Simulation summary

NaLiHSiB<sub>3</sub>O<sub>8</sub> [P2<sub>1</sub>/c] / DFT-r2SCAN / theoretical E<sub>gap</sub> 6.02 eV